Simulation summary

We ran DFT-PBEsol on rhombohedral Mn1 O2 Pd1 (space group R-3m) (remark: doubtful) and found that its unit cell volume (hexagonal axes, Z = 3) is 125.3 Å³. We ran DFT-r2SCAN on rhombohedral Cd1 Li2 Mg1 N2 (space group R3m) and found that its unit-cell volume (hexagonal axes) is 204.1 Å³ and its number of formula units Z is 3. We ran DFT-r2SCAN on SnP2S6 (space group R3) and found that its cell volume V (hexagonal axes) is 647.5 Å³, its number of formula units Z is 3 and its volume per atom is 23.98 Å³. When monoclinic In1 Te1 (space group C2/m) is calculated with PBE+D3(BJ), the unit cell volume (8 atoms) is 244.2 Å³. We ran r2SCAN+rVV10 on orthorhombic AgInS2 and found that its unit cell volume (Z = 4) is 388.3 Å³ and its volume per atom is 24.27 Å³. When trigonal Cd2 Mn2 Se1 Te3 (space group P3m1) is calculated with MACE-MPA-0 (machine-learned potential), the unit cell volume is 266.3 Å³ and the number of formula units Z is 1. We ran r2SCAN+D3(BJ) on cubic Sr1 Tl1 (space group Pm-3m) and found that its cell volume (Z = 1) is 65.75 Å³. We ran PET-OMAD-S (machine-learned potential) on Rb2LaBiTe2S2 (space group P2/m) and found that its conventional cell volume is 276.1 Å³ and its number of atoms in the cell is 8. We ran DFT-r2SCAN on tetragonal Ag1 Au2 Mg1 (space group I4/mmm) and found that its volume of the unit cell is 138.6 Å³ and its number of formula units Z is 2. When fcc Pt is calculated with DFT-PBE, the unit-cell volume is 62.53 Å³ and the number of atoms in the cell is 4. We ran r2SCAN+U on triclinic Ba7 Bi1 Cu4 Ir4 O24 (space group P1) and found that its cell volume V (Z = 1) is 534.8 Å³. When cubic Al1 Tb3 (space group Pm-3m) is calculated with CHGNet 0.3.0 (machine-learned potential), the conventional cell volume (Z = 1) is 109.6 Å³ and the volume per atom is 27.41 Å³. When monoclinic Ag2 Bi4 O10 W1 (space group Pc) is calculated with optB86b-vdW, the unit cell volume (34 atoms) is 507.3 Å³. When NaPtSi3 (space group I4mm) is calculated with DFT-r2SCAN, the cell volume V (10 atoms) is 171.7 Å³. We ran DFT-r2SCAN on ZnCr5Se8 (space group C2/m) and found that its unit cell volume is 562.0 Å³, its number of atoms in the cell is 28 and its volume per atom is 20.07 Å³. When orthorhombic Ag1 Co1 Cu1 Ni1 (space group Pmm2) is calculated with DFT-r2SCAN, the conventional cell volume is 50.78 Å³ and the number of formula units Z is 1. When Zn2Co2CuO5 (space group Amm2) is calculated with PET-OMat-S (machine-learned potential), the volume of the unit cell is 216.8 Å³, the number of formula units Z is 2 and the volume per atom is 10.84 Å³. When tetragonal Ag1 Cu1 Sn1 Te4 Zn1 (space group I-4) is calculated with DFT-PBEsol, the unit cell volume (16 atoms) is 472.4 Å³. When tetragonal Ca1 Ga6 Rh1 (space group P4/mmm) is calculated with DFT-r2SCAN, the unit cell volume (8 atoms) is 147.8 Å³. We ran PET-OMat-S (machine-learned potential) on monoclinic Al4 As3 P1 (space group Cm) and found that its unit cell volume is 365.3 Å³, its number of atoms in the cell is 16 and its volume per atom is 22.83 Å³. When K2Zn3Te4 (space group P42/nnm) is calculated with r2SCAN+rVV10, the unit cell volume (18 atoms) is 546.3 Å³. When tetragonal Au5 Co1 Cu2 Sc8 (space group I4/mmm) is calculated with DFT-PBEsol, the unit cell volume (Z = 2) is 570.9 Å³ and the volume per atom is 17.84 Å³. We ran r2SCAN+D3(BJ) on hexagonal Ba2 Cl6 Sr1 (space group P-62m) and found that its volume of the unit cell is 246.9 Å³ and its number of formula units Z is 1. We ran DFT-r2SCAN on cubic As1 Cs2 F6 Na1 (space group Fm-3m) and found that its unit cell volume (40 atoms) is 698.0 Å³.